Calculated properties

Within r²SCAN+rVV10, a film of Ba (110) on GaN (11−20) is found to have an interfacial distance of 2.08 Å.
a film of Cr (110) on LiGaO$_{2}$ (100) was studied in r²SCAN+rVV10, where its interfacial distance equals 1.64 Å.
Cr(110) on Al2SiO5(101) (andalusite structure) was studied in r²SCAN+rVV10, where its interfacial distance equals 1.52 Å.
Within r²SCAN+rVV10, a film of Nb (110) on Ta-terminated Ta$_{2}$AlC (0001) is found to have an interfacial distance of 2.45 Å.
a film of Al (111) on TiSi-terminated Ti$_{5}$Si$_{3}$ (0001) was studied in r²SCAN+rVV10, where its interfacial distance equals 2.16 Å.
a film of Ni (001) on CdF$_{2}$ (111) was studied in r²SCAN+rVV10, where its interfacial distance equals 1.69 Å.
a film of W (110) on LiF (110) was studied in r²SCAN+rVV10, where its interfacial distance equals 2.24 Å.
Zn(0001) on SrMoO4(112) (scheelite structure) was studied in r²SCAN+rVV10, where its interfacial distance equals 1.98 Å.
Within r²SCAN+rVV10, CoAl(110) on TiO2-ended SrTiO3(001) (cubic perovskite structure) is found to have an interfacial distance of 1.88 Å.
Within r²SCAN+rVV10, a film of Au (001) on MgO (001) is found to have an interfacial distance of 2.75 Å.
Ni(111) on MgWO4(−111) (wolframite structure) was studied in r²SCAN+rVV10, where its interfacial distance equals 1.60 Å.
Within r²SCAN+rVV10, TiN(001) on Li2SiO3(100) (lithium metasilicate structure) is found to have an interfacial distance of 2.13 Å.
Within r²SCAN+rVV10, a film of Co (0001) on WO$_{3}$ (−101) is found to have an interfacial distance of 1.37 Å.
a film of In (101) on baddeleyite-type HfO$_{2}$ (111) was studied in r²SCAN+rVV10, where its interfacial distance equals 2.22 Å.
Within r²SCAN+rVV10, a film of Pt (001) on MgAl$_{2}$O$_{4}$ (001) is found to have an interfacial distance of 2.29 Å.
In(101) on Ca-ended CaSnO3(010) (orthorhombic perovskite structure) was studied in r²SCAN+rVV10, where its interfacial distance equals 2.64 Å.
Within r²SCAN+rVV10, a film of Pt (001) on La$_{2}$O$_{3}$ (0001) is found to have an interfacial distance of 1.97 Å.
Within r²SCAN+rVV10, Cd(0001) on AlN(10−10) (wurtzite structure) is found to have an interfacial distance of 2.51 Å.
a film of Au (111) on WO$_{3}$ (001) was studied in r²SCAN+rVV10, where its interfacial distance equals 2.21 Å.
Within r²SCAN+rVV10, Os(0001) on SiO2(101) (α-cristobalite structure) is found to have an interfacial distance of 2.32 Å.
a film of Cu (111) on Cu$_{2}$O (111) was studied in r²SCAN+rVV10, where its interfacial distance equals 1.67 Å.
Within r²SCAN+rVV10, a film of Ni (111) on HfGeO$_{4}$ (001) is found to have an interfacial distance of 1.92 Å.
Within r²SCAN+rVV10, a film of Ti (0001) on Sn-terminated SrSnO$_{3}$ (010) (remark: the interface didn't stay intact) is found to have an interfacial distance of -0.26 Å.
Within r²SCAN+rVV10, Cu(111) on Hf-ended SrHfO3(010) (orthorhombic perovskite structure) is found to have an interfacial distance of 2.19 Å.
Within r²SCAN+rVV10, Nb(110) on Sr-ended SrSnO3(010) (orthorhombic perovskite structure) is found to have an interfacial distance of 2.45 Å.
Within r²SCAN+rVV10, Ta(110) on GeO2(101) (rutile structure) is found to have an interfacial distance of 1.53 Å.
Within r²SCAN+rVV10, a film of Os (0001) on LaScO$_{3}$ (100) is found to have an interfacial distance of 2.03 Å.
Within r²SCAN+rVV10, a film of Bi (0001) on Ti-terminated PbTiO$_{3}$ (100) is found to have an interfacial distance of 2.89 Å.